First-principles data

We ran DFT (r2SCAN) on BaBr₆Ca₂ in P-31m, no. 162 and found that its unit cell volume (9 atoms) is 332.7 Å³.

When Fe₂Ni₃Pd in P4/mmm, no. 123 is calculated with EAM (force field) (remark: doubtful: it relaxed to a cell whose proportions differ from the given one's by over 8%), the volume of the conventional unit cell is 71.40 Å³ and the number of formula units Z is 1.

We ran DFT (PBEsol) on BaCoLaO₆Ru in I-4, no. 82 and found that its cell volume V (Z = 2) is 243.2 Å³.

We ran HSE12 on Cs₂NiRhS₄ in P2/c, no. 13 and found that its unit-cell volume is 355.9 Å³ and its number of atoms in the cell is 16.

When B₂IrTa₂ in Immm, no. 71 is calculated with DFT (r2SCAN), the cell volume (10 atoms) is 119.3 Å³.

We ran hybrid DFT (HSE06) on AuCuIn₄ in I422, no. 97 and found that its unit cell volume (12 atoms) is 253.5 Å³.

When Pa₄Th in P4/nmm, no. 129 is calculated with DFT (r2SCAN), the unit cell volume (20 atoms) is 522.0 Å³.

We ran DFT (PBEsol) on CuInS in R-3m, no. 166 and found that its unit cell volume (hexagonal axes) is 779.6 Å³ and its number of atoms in the cell is 36.

We ran optB86b-vdW on fcc Ar in Fm-3m and found that its cell volume V is 147.5 Å³, its number of atoms in the cell is 4 and its volume per atom is 36.87 Å³.

When Al₂CrGe₂Mo in C2, no. 5 is calculated with DFT (r2SCAN), the cell volume (12 atoms) is 175.9 Å³.

When AlC₂LuZn in P-4m2, no. 115 is calculated with DFT (PBE), the cell volume V (5 atoms) is 71.16 Å³.

We ran r2SCAN+SOC on A15 GaMo₃ and found that its unit cell volume (Z = 2) is 120.5 Å³.

When L10 IrV is calculated with DFT (r2SCAN), the volume of the unit cell (Z = 1) is 27.40 Å³.

We ran DFT (PBEsol) on CaKP in P4/nmm, no. 129 and found that its unit-cell volume (Z = 2) is 157.7 Å³.

We ran HISS+SOC on Au₂Cl₄Zn in I-42m, no. 121 and found that its unit-cell volume is 391.6 Å³ and its number of atoms in the cell is 14.

We ran DFT (PBEsol) on ordered Ba₀.₅Sr₀.₅ in Pmmn, no. 59 and found that its cell volume V is 219.6 Å³, its number of atoms in the cell is 4 and its volume per atom is 54.90 Å³.